Computed values

BiAuSCl<sub>2</sub> (Cmcm, no. 63); r2SCAN+D3; ρ 7.05 g/cm³
MgZn<sub>2</sub>SSe<sub>2</sub> (I-4m2, no. 119); HSE06@PBE; calculated direct gap E<sub>g</sub>,dir 2.971 eV
HfCuSiAs (P4/nmm); r2SCAN; energy above the lowest-energy combination of other phases 12 meV per atom; DOS at E<sub>F</sub> 0.15 per eV per atom
Ta7Ni6 (R-3m); r2SCAN; ρ 14.51 g/cm³; energy above the lowest-energy combination of other phases 13 meV per atom; cohesive energy (E<sub>coh</sub>) 6.70 eV atom⁻¹; DOS at E<sub>F</sub> 0.96 per eV per atom
BaAuTeF (P4/nmm); HSE06; calculated minimum direct band gap 1.46 eV
KFe<sub>2</sub>S<sub>2</sub> (I4/mmm, no. 139), double counting: fixed, kelvin: 600; PBEsol+DMFT at 600 K with a fixed double counting; minimum of the magnetic-ion character at the VBM and at the CBM (DMFT, 0 if gapless or if the gap is set by a wide band) 0.0 %
CaMg<sub>2</sub>I<sub>3</sub>Br<sub>3</sub> (P31m, no. 157); r2SCAN+rVV10; calculated band gap E<sub>g</sub> 4.12 eV
K<sub>2</sub>PdP<sub>2</sub> (Cmcm, no. 63); r2SCAN+rVV10; pressure coefficient of the mean refractive index 37.32 10⁻³ per GPa; stress-optical constant C<sub>max</sub> 65.1 per TPa; maximum acousto-optic figure of merit M<sub>2</sub> for longitudinal waves 113.58 10⁻¹⁵ s³/kg; Brillouin figure (n⁷p²/ρv)_max 2896.1 10⁻⁹ m² s/kg